| crystal | symmetry | functional | mean free path above which phonons carry half of the heat at 300 K (Boltzmann transport, r²SCAN) [nm] | four-phonon (4ph) share of scattering among the phonons responsible for heat transport at 300 K from the Peierls–Boltzmann equation in r2SCAN [%] |
|---|---|---|---|---|
| Y7In3N2 | Cmmm | r2SCAN | 20.3 | 10.1 |
| LiPrAg2P2 | P-3m1 | r²SCAN+rVV10 | 11.5 | 22.7 |
| Ce6PaO12 | R-3 | r2SCAN | 53.7 | 3.5 |